Calculated properties

Task: estimate the r²SCAN+rVV10 result for Sb4PTe7 (space group P-3m1).
Answer: ratio of absorption cross-section to particle volume for a small sphere suspended in water at wavelengths of 400 to 700 nm 6.8 μm²/μm³ and ratio of absorption cross-section to particle volume for a small sphere suspended in water at wavelengths of 700 to 1350 nm 1.7 μm²/μm³

Task: estimate the r2SCAN result for Ca3Pd2Sb2 (space group Pbcm).
Answer: D(EF) 0.19 per eV per atom

Task: estimate the r2SCAN result for K4ZnO3 (space group P-1).
Answer: elastic stiffness C24 1.3 GPa, elastic stiffness C25 -1.9 GPa, elastic stiffness C26 -3.4 GPa, elastic stiffness C34 -2.5 GPa, elastic stiffness C35 0.8 GPa and elastic stiffness C36 -5.6 GPa

Q: What does r²SCAN+rVV10 give for La4SbAsS2 (space group P2/m)?
A: The reflectance at a wavelength of 450 nm is 30 %, the reflectance at a wavelength of 550 nm is 27 %, the reflectance at a wavelength of 633 nm is 24 % and the reflectance at a wavelength of 650 nm is 23 %.

Task: estimate the r2SCAN result for CaMgZn2H8 (space group P-3).
Answer: calculated E_gap 3.87 eV

Task: estimate the r2SCAN result for MgHf3Zr4N8 (space group R-3m).
Answer: reflectance at a wavelength of 450 nm 39 %, reflectance at a wavelength of 550 nm 83 %, reflectance at a wavelength of 633 nm 87 % and reflectance at a wavelength of 650 nm 88 %

Q: What does r²SCAN+rVV10 give for CdGa4Sb4Se (space group R3m) (temp. 300 K)?
A: The phonon frequency at 50% of cumulative κ_lat (grain size 100 nm) is 58 1/cm and the phonon frequency at 90% of cumulative κ_lat (grain size 100 nm) is 108 1/cm.

Q: What does r²SCAN+rVV10 give for a (110)-oriented surface of Pb4Se3S (space group P4/mmm)?
A: The surface energy is 0.34 J m-2.

Q: What does HSE06 give for C14H12O5S (space group P-1)?
A: The calculated lowest direct bandgap is 4.01 eV and the calculated band gap including spin-orbit coupling is 4.01 eV.

Q: What does r²SCAN with HSE06 band edges give for H at an interstitial site in Ti2Pd2AlSb (space group I-42d) (under the most favorable growth conditions for the defect)?
A: The midgap formation energy is 0.96 eV.

Task: estimate the r²SCAN+U result for SrFeRhO6 (space group P312).
Answer: total magnetic moment per atom 0.00 μ_B/atom

Q: What does r²SCAN+D3(BJ) give for InGa7Se6S2 (space group P3m1) (under 1.5 GPa)?
A: The V/N is 23.3 A^3/atom.

Q: What does r2SCAN give for Ba2Pd3AuIn4 (space group P-4m2)?
A: The average volume of barium atoms by Bader partitioning is 26.9 Å^3, the average volume of palladium atoms by Bader partitioning is 26.0 Å^3, the average volume of gold atoms by Bader partitioning is 27.1 Å^3 and the average volume of indium atoms by Bader partitioning is 23.1 Å^3.

Q: What does r²SCAN+U give for AlVF6 (space group R-3)?
A: The elastic stiffness C11 is 89.9 GPa, the elastic stiffness C12 is -28.8 GPa, the elastic stiffness C13 is 32.9 GPa, the elastic stiffness C33 is 137 GPa, the elastic stiffness C44 is 73.4 GPa and the elastic stiffness C14 is -33.5 GPa.

Q: What does r²SCAN+U give for BaMn2FeSi2O9 (space group C2) (temp. 300 K)?
A: The κL is 1.5 W m⁻¹ K⁻¹, the phonon thermal conductivity of the isotopically pure crystal is 1.5 W m⁻¹ K⁻¹, the polycrystalline lattice thermal conductivity (100 nm grain size) is 1.4 W m⁻¹ K⁻¹, the phonon thermal diffusivity is 0.62 mm²/s, the volumetric heat capacity at constant volume is 2.37 MJ/(m³ K) and the anharmonic linewidth/frequency (heat-capacity-weighted, %) is 5.4.

Task: estimate the r2SCAN result for TaWGeSi3 (space group P4mm) (-0.8% biaxial strain parallel to (100)).
Answer: minimum optical phonon frequency ω_min at the Γ point (imaginary modes negative) 140.3 1/cm

Task: estimate the r2SCAN result for BaGa4O7 (space group P63/m).
Answer: energy separation between the two highest valence bands 0.00 eV

Q: What does r2SCAN give for Pb2PuO5 (space group C2/m)?
A: The calculated lowest direct bandgap is 1.07 eV and the calculated band gap including spin-orbit coupling is 0.95 eV.

Task: estimate the r²SCAN+rVV10 result for C9H11NOS (space group P-1).
Answer: m* of holes at 8° from the normal to (100) 5.7 m_0, m*h (19° off [01−1]) 8.1 m_0 and m*h (8° off [011]) 11 m_0

Q: What does r²SCAN+rVV10 with HSE06 band edges give for Ag vacancy in Ag2CdGeTe2Se2 (space group C2)?
A: The (0/1-) CTL above the VBM is 0.05 eV and the (0/1-) CTL below the CBM is 0.74 eV.

Task: estimate the r2SCAN result for La2IrPt (space group P-3m1).
Answer: average volume of lanthanum atoms by Bader partitioning 22.7 Å^3, average volume of iridium atoms by Bader partitioning 28.8 Å^3 and average volume of platinum atoms by Bader partitioning 29.4 Å^3

Q: What does r²SCAN+U shifted to the HSE06 gap give for KRa2Cr2F11 (space group I4/mmm)?
A: The refractive index in the long-wavelength limit is 1.49, the optical permittivity ε_opt is 2.21, the index of refraction n for 589 nm light is 1.50, the birefringence in the long-wavelength limit is 0.009, the birefringence at 589 nm is 0.009 and the constringence is 81.

Q: What does Slack's formula on r²SCAN+rVV10's elastic constants give for CuZn2GaTe4 (space group I-42m)?
A: The κL (Slack, 300 K) is 3.2 W m⁻¹ K⁻¹.

Q: What does r²SCAN+rVV10 give for CuIBr3 (space group P-1)?
A: The m*_DOS (electrons) is 2.3 m_0, the effective density of states in the conduction band at room temperature is 8.5e+19 cm^-3, the E(next same-spin CB) − E(lowest CB) is 0.27 eV, the hole effective mass is 3.4 m_0, the DOS effective mass m*_DOS (holes) is 5.5 m_0 and the effective density of states in the valence band at room temperature is 3.2e+20 cm^-3.

Task: estimate the r2SCAN result for KAuO2 (space group Pmmm) (temp. 300 K).
Answer: v_median of heat carriers along the axis of largest κ 4.2 km s⁻¹ and median phonon lifetime (heat-carrying modes, κ_max direction) 4.8 ps

Task: estimate the r2SCAN result for Ba2Pd6As3 (space group P-62m).
Answer: reflectance at a wavelength of 450 nm 50 %, reflectance at a wavelength of 550 nm 46 %, reflectance at a wavelength of 633 nm 50 % and reflectance at a wavelength of 650 nm 50 %

Task: estimate the r2SCAN result for BaAu2Ga5 (space group C2/m).
Answer: partial DOS of Ba 5d states at EF per eV and Ba atom 0.26, partial DOS of Au 5d states at EF per eV and Au atom 0.091, partial DOS of Ga 4s states at EF per eV and Ga atom 0.070 and partial DOS of Ga 4p states at EF per eV and Ga atom 0.26

Task: estimate the r2SCAN result for Mo5Ge3C (space group P63/mcm).
Answer: rms vibrational amplitude of molybdenum along a single axis at T = 0 K 0.033 Å, rms vibrational amplitude of germanium along a single axis at T = 0 K 0.037 Å and rms vibrational amplitude of carbon along a single axis at T = 0 K 0.053 Å

Task: estimate the r²SCAN+SOC result for YCoZn (space group C2/m).
Answer: spin magnetization μ₀M 0.19 T

Q: What does PBEsol give for cinnabar (HgS) (space group P3221) (remark: doubtful: two programs disagree under PBEsol)?
A: The calculated minimum vertical band gap is 1.211 eV.
When it is measured, the band gap is 2.1 eV (red form).

Q: What does r2SCAN give for MnFe6Al3 (space group P21/m)?
A: The total magnetic moment per atom is 1.78 μ_B/atom.

Q: What does PBEsol give for Ba2Zn2OSe2F2 (space group I4/mmm)?
A: The formation energy is -2.16 eV per atom.